Q: What does r²SCAN with HSE06 band edges give for a missing oxygen atom in MgSiO3 ilmenite?
A: The ZPL energy for hole capture by the 0 charge state is 4.21 eV, the reorganization energy for hole capture by the q = 0 defect is 1.85 eV, the mean phonon energy Eph for capture of a hole by the 0 charge state is 73 meV, the lower bound on the Huang–Rhys factor S for hole capture in charge state 0 is 25.2, the classical energy barrier for hole capture by multiphonon emission at charge 0 is 0.76 eV and the PL peak position for radiative hole capture by the 0 charge state is 2.37 eV.